r2SCAN+rVV10 gives SnNaP in P6$_3$mc, No. 186 a volume of 25.1 Å³/atom. HSE06 gives AuCa$_2$P$_2$ in C2/m, No. 12 a calculated band gap of 0.00 eV. r2SCAN+rVV10 gives Sn$_{0.64}$Ga$_{0.27}$Mg$_{0.09}$O$_x$ glass (remark: a learned potential made the glass) a Cahill-Pohl minimum thermal conductivity at 300 K of 1.0 W/(m K), a Cahill-Pohl minimum thermal conductivity at high temperature of 1.1 W/(m K), a longitudinal speed of sound of 5.39 km/s and a transverse speed of sound of 2.83 km/s. r2SCAN+U shifted to the HSE06 gap predicts that LiVHP2O7 in P-1 has a refractive index at 589 nm (at 47° from c) of 1.64, a refractive index at 589 nm (at 23° from b) of 1.66 and a refractive index at 589 nm (at 49° from c) of 1.69. r²SCAN predicts that Sn$_4$MnNb in P6$_2$22, No. 180 has a net magnetic moment of 0.57 μB/atom. r2SCAN+rVV10 gives the C15 PrMg$_2$ (100)/tetragonal BaO$_2$ (001) interface a shortest distance across of 1.93 Å and an interface dipole of 1.20 eV. r²SCAN gives GaPt$_2$Ba in R-3m, No. 166 a unscreened plasma energy of free electrons of 4.90 eV, a least unscreened plasma energy over polarisations of 2.26 eV, a lowest plasmon of 10.49 eV, a plasmonic quality −ε1/ε2 at 633 nm of 0.44, a sunlight absorbed by an opaque piece of 41 % and a daylight through a 10 nm film of 41 %. r2SCAN+rVV10 gives As$_2$NbTe$_3$ in P-3m1, No. 164 a density of 6.766 g/cm³, a mean distance to the nearest neighbour of 2.774 Å, a lattice constant a of 3.661 Å, a lattice constant c of 26.45 Å and a mean distance from the Nb site to its 3 nearest neighbours of 2.805 Å.